First-principles data

KNaLiLaI6 (R3) was studied in BLYP+D3(BJ), where its E_mix (ref. KNa2LaI6 and KLi2LaI6, both R3) equals 1.095 meV per atom.